{"formula": "Dy2SmNa3S6", "sg": "C2/m, No. 12", "xc": "DFT (r2SCAN)", "remark": "4f levels left out", "energy above the convex hull [meV per atom]": 1, "volumetric mass density [g cm⁻³]": 4.44}
{"formula": "Ga6Cu4Y", "sg": "P-6m2, No. 187", "xc": "r²SCAN+SOC", "formation energy from the elements [eV atom⁻¹]": -0.24}
{"formula": "ordered CdGeAs1.5P0.5", "sg": "C2, No. 5", "case": "point defect V_Cd, Δμ at the growth limit of lowest defect ΔHf", "xc": "r²SCAN+rVV10 with HSE06 band edges", "remark": "further charges may be stable", "formation energy at the VBM for charge state +2 [eV]": 2.51, "formation energy at the VBM for charge state 0 [eV]": 2.19, "formation energy at the VBM for charge state -2 [eV]": 2.34}
{"formula": "AlCd2AgTe4", "sg": "I-42m, No. 121", "case": "point defect In_Cd", "xc": "DD-RSH-CAM", "remark": "further charges may be stable", "(1+/1−) thermodynamic transition level above the valence band edge [eV]": 1.91, "(1+/1−) thermodynamic transition level below the conduction band edge [eV]": 0.31}
{"formula": "Zn3YN3", "sg": "P63/mmc, No. 194", "xc": "r²SCAN + SOC", "remark": "The undoped crystal's own electrons and holes change the coefficient by 10 μV/K or more up to 10¹⁸ per cm³ at 900 K, and the second set's often at heavier doping and lower temperature too. Those values hang on the gap, and on giving electrons and holes the same relaxation time. r2SCAN usually makes a gap too narrow. HSE06 gives these bands a gap of 1.84 eV", "intrinsic electrical conductivity in the a direction divided by the relaxation time at 600 K [×10¹⁸ per Ω m s]": 0.00062, "intrinsic electrical conductivity in the a direction divided by the relaxation time at 900 K [×10¹⁸ per Ω m s]": 0.022, "ratio of c-axis electrical conductivity to relaxation time at 600 K without doping [×10¹⁸ per Ω m s]": 0.00045, "ratio of c-axis electrical conductivity to relaxation time at 900 K without doping [×10¹⁸ per Ω m s]": 0.017}
{"formula": "InTaS2", "sg": "P63/mmc", "xc": "r²SCAN+rVV10", "L*": 65, "CIELAB a*": 0.00, "CIELAB b*": -7, "CIELAB chroma": 7}
{"formula": "calcium gallate (CaGa2O4)", "sg": "Pna21, No. 33", "xc": "RPBE", "εs": 12.5, "experiment": "CaGa2O4 (phase not stated): static permittivity 10.6 (ceramic, at microwave frequency, sintered at 1275 C)"}
{"formula": "Sn4AuPd5", "sg": "Immm, No. 71", "xc": "DFT (r2SCAN)", "atomic volume [Å³ per atom]": 19.2}
{"formula": "Zn2AsSe", "sg": "P-4m2", "xc": "DFT (r2SCAN)", "formation energy from the elements [eV atom⁻¹]": -0.40}
{"formula": "InAl4P5", "sg": "Imm2", "case": "+2.25% shear strain between [100] and [001]", "xc": "rev-vdW-DF2", "computed direct band gap [eV]": 1.450}
{"formula": "ordered Sn0.25Si0.25Ge0.5", "sg": "Amm2, No. 38", "case": "point defect Sb_Si, sublattice concentration 1/8", "xc": "SCAN+rVV10", "remark": "doubtful: it includes the strain energy of another functional's geometry", "energy of substitution [eV]": 0.56}
{"formula": "Li2SnSe3", "sg": "Cc", "xc": "hybrid DFT (HSE06)", "HSE06 lattice thermal conductivity in the a direction at 300 K from the phonon BTE [W m⁻¹ K⁻¹]": 2.91, "b-axis lattice thermal conductivity at 300 K (HSE06, phonon BTE) [W m⁻¹ K⁻¹]": 2.62, "lattice thermal conductivity along the c axis at 300 K (BTE, HSE06) [W m⁻¹ K⁻¹]": 4.03, "HSE06 BTE mean free path Λ50 at 50% thermal conductivity accumulation at 300 K [nm]": 61.7, "average isotopically pure lattice thermal conductivity at 300 K (BTE, HSE06) [W m⁻¹ K⁻¹]": 3.12, "HSE06-BTE ratio of four-phonon to total scattering for heat-conducting modes at T = 300 K [%]": 14.0}
{"formula": "Co4ZrGe2", "sg": "P42/mnm, No. 136", "xc": "DFT (r2SCAN)", "shear modulus G [GPa]": 59.8, "Young modulus [GPa]": 161, "lateral contraction ratio ν": 0.34, "volumetric mass density [g cm⁻³]": 8.36, "B [GPa]": 172, "AU": 2.5}
{"formula": "CrGeOS", "sg": "R3m, No. 160", "xc": "r²SCAN+rVV10", "layer exfoliation energy [meV Å⁻²]": 39.8, "exfoliation energy per atom [meV per atom]": 78, "N(EF) of the monolayer [per eV per atom]": 0.32, "electrostatic potential step across the monolayer [eV]": 2.20, "monolayer thickness t (top to bottom atomic plane) [Å]": 4.56}
{"formula": "Nb3I8", "sg": "P3m1", "xc": "r²SCAN+D4", "formation energy from the elements [eV atom⁻¹]": -0.66}
{"formula": "palladium(II) fluoride (PdF2)", "sg": "P21/c, No. 14", "xc": "r²SCAN+rVV10", "C11 [GPa]": 53.3, "C12 [GPa]": 27.0, "C13 [GPa]": 49.1, "C22 [GPa]": 32.1, "C23 [GPa]": 45.5, "C33 [GPa]": 133}
{"formula": "MgGeN2", "sg": "I-42d", "xc": "DFT (r2SCAN)", "√⟨u_c²⟩ of Mg at 298 K [Å]": 0.077, "root-mean-square displacement of magnesium perpendicular to the c axis at 298 K [Å]": 0.067, "√⟨u_c²⟩ of Ge at 298 K [Å]": 0.057, "root-mean-square displacement of germanium perpendicular to the c axis at 298 K [Å]": 0.055, "√⟨u_c²⟩ of N at 298 K [Å]": 0.070, "root-mean-square displacement of nitrogen perpendicular to the c axis at 298 K [Å]": 0.064}
{"formula": "MnNbB4", "sg": "Pbam, No. 55", "xc": "DFT (r2SCAN)", "ρλ product along the least favorable axis [×10⁻¹⁶ Ω m²]": 25.3}
{"formula": "Sn4InAg3Ba2", "sg": "P-4m2, No. 115", "xc": "DFT (r2SCAN)", "atomic volume [Å³ per atom]": 27.5}
{"formula": "AgCu3Cl4", "sg": "I-42m, No. 121", "case": "+0.8% biaxial strain parallel to (001)", "xc": "GW (G0W0@HSE06)", "computed direct band gap [eV]": 2.456}
{"formula": "Ni3PdCo", "sg": "Cm, No. 8", "xc": "GAM", "electronic density of states near the Fermi level (within about 0.4 eV) [states/eV per atom]": 1.321, "spin polarisation of the electronic states near the Fermi level [%]": -74.56, "maximum spin magnetic moment on a single atom [μ_B]": 1.894}
{"formula": "In2Ti2O7/4H-SiC gate stack", "xc": "r²SCAN with hybrid band edges", "remark": "a learned potential made the glass; this method failed a lab check: barrier for electrons", "conduction-band offset ΔEc (In2Ti2O7 relative to 4H-SiC) [eV]": -0.831}
{"formula": "IrCoBaO6", "sg": "P312, No. 149", "xc": "r²SCAN+U", "electron effective mass m* [mₑ]": 2.50}
{"formula": "Pb2Te3", "sg": "C2/c, No. 15", "xc": "r²SCAN + SOC", "remark": "The undoped crystal's own electrons and holes change the coefficient by 10 μV/K or more up to 10¹⁸ per cm³ at 300 K, up to 10¹⁹ at 600 K and up to 10²⁰ at 900 K, and the second set's often at heavier doping and lower temperature too. Those values hang on the gap, and on giving electrons and holes the same relaxation time. r2SCAN usually makes a gap too narrow. HSE06 gives these bands a gap of 0.42 eV", "undoped thermopower S at 300 K with relaxation time inversely proportional to the DOS [μV/K]": -142, "undoped thermopower S at 600 K with relaxation time inversely proportional to the DOS [μV/K]": -94, "undoped thermopower S at 900 K with relaxation time inversely proportional to the DOS [μV/K]": -52}
{"formula": "InMoHf2", "sg": "P4/mmm, No. 123", "case": "under an applied pressure of 2 GPa", "xc": "PET-OMat-S (machine-learned potential)", "minimum optical phonon frequency ω_min at the Γ point (imaginary modes negative) [cm^-1]": 86.69}
{"formula": "IrRuLaSi2", "sg": "I-4m2, No. 119", "xc": "DFT (r2SCAN)", "lanthanum 5d density of states at the Fermi energy per eV per lanthanum atom": 0.72, "lanthanum 4f density of states at the Fermi energy per eV per lanthanum atom": 0.077, "ruthenium 4d density of states at the Fermi energy per eV per ruthenium atom": 0.44, "iridium 5d density of states at the Fermi energy per eV per iridium atom": 0.26, "silicon 3p density of states at the Fermi energy per eV per silicon atom": 0.22}
{"formula": "leiteite zinc metaarsenite", "case": "point defect Zn_i", "xc": "r²SCAN+rVV10 with HSE06 band edges", "remark": "further charges may be stable", "(2+/0) thermodynamic transition level above the valence band edge [eV]": 2.76, "(2+/0) thermodynamic transition level below the conduction band edge [eV]": 2.09}
{"formula": "Be3Zn3TeSe5", "sg": "Cm", "xc": "hybrid DFT (HSE06)", "atomic volume [Å³ per atom]": 21.0}
{"formula": "Rb3HoTm2O6", "sg": "C2/m", "xc": "DFT (r2SCAN)", "number of electrons in occupied 4p states per Rb atom": 5.9, "occupied Rb 4p band centre relative to the VBM [eV]": -10.03, "number of electrons in occupied 5d states per Ho atom": 1.3, "occupied Ho 5d band centre relative to the VBM [eV]": -1.68, "number of electrons in occupied 5d states per Tm atom": 1.3, "occupied Tm 5d band centre relative to the VBM [eV]": -1.67}
{"formula": "Zr4C2As", "sg": "Cmcm", "xc": "DFT (r2SCAN)", "bare intraband plasma frequency ħω_p [eV]": 2.87, "unscreened plasma energy (minimum over polarisation directions) [eV]": 2.17, "lowest plasmon frequency [eV]": 18.99, "solar absorptance at zero transmittance [%]": 50, "T_vis of a 10 nm film [%]": 34, "hyperbolic window width [eV]": 0.00}
{"formula": "RhCu2BaF8", "sg": "C2/m, No. 12", "xc": "hybrid DFT (HSE06)", "largest absolute integrated magnetization in any Cu atomic sphere [μ_B]": 0.45}
{"formula": "In2TeS2", "sg": "I41md", "case": "(001) surface, ending in half a plane of In over 2 S, from the bulk band edges", "xc": "hybrid DFT (HSE06)", "conduction band minimum below the vacuum level [eV]": 4.00}